First-principles data

crystal & symmetry & case & method & remark & result \\
\hline
Ba$_6$Au$_2$Al & Immm, orthorhombic & - & r2SCAN & - & net spin moment (with spin-orbit coupling) 0.41 μB per formula unit \\
MgCuBi & P6$_3$mc, hexagonal & - & r2SCAN & - & interband ε2 (0.5 eV) 2.4; interband ε2 (0.75 eV) 4.1; interband ε2 (1 eV) 9.7; interband ε2 (1.25 eV) 20; interband ε2 (1.5 eV) 22; interband ε2 (2 eV) 27 \\
AgCuRh$_2$O$_4$ & P$\bar{3}$m1, trigonal & - & r2SCAN+U & - & formation energy -0.8 eV per atom \\
Na3Cu9P4S16 & P-4m2 & - & HSE06 & - & volume 19 Å³ per atom \\
LiH$_3$N$_3$C$_3$O$_3$Cl & R3m, rhombohedral & - & r2SCAN & - & formation energy -0.9 eV per atom \\
ScNi5 & F-43m & -0.8% biaxial strain in the (111) plane & HSE06 & - & calculated band gap 0.0 eV \\
Hf$_3$ZrIn$_3$ & P6$_3$/m, hexagonal & - & r2SCAN+SOC & doubtful: it includes the strain energy of another functional's geometry & formation energy -0.2 eV per atom \\
NaPF$_6$ & Fm$\bar{3}$m, cubic & - & r2SCAN & - & shear modulus 11 GPa; Young's modulus 29 GPa \\
MnPt$_5$ & Cmmm, orthorhombic & - & r2SCAN & - & absorption of a small sphere in water (400 to 700 nm) 13 μm²/μm³; absorption of a small sphere in water (700 to 1350 nm) 3.0 μm²/μm³ \\
wurtzite-stannite Cu2HgGeS4 & Pmn21 & (010) surface, ending in 2 S over 2 Cu, from the bulk band edges & HSE06 & - & surface electron affinity 4.6 eV \\
K$_3$(S$_2$O$_7$)(HSO$_4$) & P2$_1$/c, monoclinic & - & r2SCAN & - & mean Bader charge (K) 0.91 e; mean Bader charge (H) 0.68 e; mean Bader charge (S) 4.00 e; mean Bader charge (O) -1.40 e \\
RhCu & Amm2, orthorhombic & - & HSE06 & - & density of states within about 0.2 eV of the Fermi level 0.734 states/eV per atom \\
Cu$_2$CdGeS$_4$ (010) with a MgPd (100) overlayer & - & - & r2SCAN+rVV10 with HSE06 band edges & this method failed a lab check: a barrier's change between two metals on one substrate & electron barrier 0.549 eV; hole barrier 1.15 eV \\
anorthite (CaAl$_2$Si$_2$O$_8$) & P$\bar{1}$, triclinic & B$_{\mathrm{Si}}$ center, 2i site at (0.4, 0.76, 0.45), under the growth conditions most favorable for the defect & r2SCAN with HSE06 band edges & further charges may be stable & formation energy with Fermi level at valence band top (charge 0) 2.19 eV; formation energy with Fermi level at valence band top (charge -1) 4.30 eV \\
RhSn$_2$ & Fm$\bar{3}$m, cubic & under biaxial strain of +1% in the (001) plane & r2SCAN & - & lowest optical phonon at the zone centre (negative if imaginary) 133.9 cm⁻¹ \\
Ca$_2$AcSnN & P4/mmm, tetragonal & - & r2SCAN+rVV10 & - & field gradient Vzz (Sn) 4.80 ×10²¹ V/m²; field gradient's asymmetry (Sn) 0.00; field gradient Vzz (N) -2.87 ×10²¹ V/m²; field gradient's asymmetry (N) 0.00; quadrupole coupling size (N) 1.42 MHz; highest NQR line (N) 1.06 MHz \\